First-principles data

We ran DFT-r2SCAN on ReB (Cmcm, no. 63) and found that its ΔHf is -0.08 eV per atom.

When Ho3Pd2Ga9 (Immm) is calculated with DFT-r2SCAN, the ΔHf is -0.70 eV per atom.

We ran r²SCAN+D3(BJ) on MgZn3S4 (Amm2) (remark: doubtful: it includes the strain energy of another functional's geometry) and found that its ΔHf is -1.19 eV per atom.

When Na3PaTi2Te6 (C2/m, no. 12) is calculated with r²SCAN+rVV10, the ΔHf is -1.03 eV per atom.

When tantalum metal (Im-3m, no. 229) is calculated with DFT-r2SCAN, the ΔHf is 0.00 eV per atom.

When BaCoPtP2 (I-4m2, no. 119) is calculated with DFT (LDA), the ΔHf is -0.85 eV per atom.

We ran r²SCAN+rVV10 on SrCaZnSbP (Cmc21, no. 36) and found that its ΔHf is -1.04 eV per atom.

We ran DFT-r2SCAN on LiNpTi2O8 (C2/m, no. 12) and found that its ΔHf is -2.89 eV per atom.

When HfPdGa5 (P4/mmm, no. 123) is calculated with DFT-r2SCAN, the ΔHf is -0.38 eV per atom.

We ran MS2 on CrMo2Si2C5 (P3m1) (remark: doubtful: it includes the strain energy of another functional's geometry) and found that its ΔHf is 0.42 eV per atom.

We ran rev-vdW-DF2 on NaBi(CO3)2 (Pmc21, no. 26) and found that its ΔHf is -1.58 eV per atom.

When B8P6SbAs (Amm2) is calculated with DFT-HSE06, the ΔHf is -0.29 eV per atom.

When Cs4NaAu3 (Pmm2, no. 25) is calculated with DFT-r2SCAN, the ΔHf is -0.25 eV per atom.

As measured, GeO2 (hexagonal, P3121) has a formation enthalpy of -132.2 kcal/mol (298 K). We ran DFT-r2SCAN on GeO2 (C2/m) and found that its ΔHf is -1.77 eV per atom.

When CsHg2AuCl8 (P-1) is calculated with r²SCAN+rVV10, the ΔHf is -0.97 eV per atom.

We ran DFT-r2SCAN on Tl3SCl (C2/m, no. 12) (remark: doubtful: it includes the strain energy of another functional's geometry) and found that its ΔHf is -0.69 eV per atom.

When Ba4NiFe3O12 (R-3m, no. 166) is calculated with r²SCAN+U, the ΔHf is -2.12 eV per atom.

When CoPd4Ag (P4/mmm, no. 123) is calculated with DFT-r2SCAN, the ΔHf is -0.03 eV per atom.

In experiments on ZnSb (Pbca), the formation enthalpy is -3.6 kcal/mol (298 K). We ran DFT-HSE06 on orthorhombic zinc monoantimonide and found that its ΔHf is -0.10 eV per atom.

When Ti2Al7 (Fmmm, no. 69) is calculated with PET-OMat-S (machine-learned potential), the ΔHf is -0.20 eV per atom.

We ran DFT-r2SCAN on GdTaGe (P4/nmm) and found that its ΔHf is -0.68 eV per atom.

When BaGa2Se4 (I4/m, no. 87) is calculated with SCAN (remark: doubtful: it includes the strain energy of another functional's geometry), the ΔHf is -1.15 eV per atom.

We ran r²SCAN+rVV10 on Ba2As (I4/mmm, no. 139) and found that its ΔHf is -1.08 eV per atom.

When Ba3GeS5 (Pnma, no. 62) is calculated with r²SCAN+D3, the ΔHf is -1.91 eV per atom.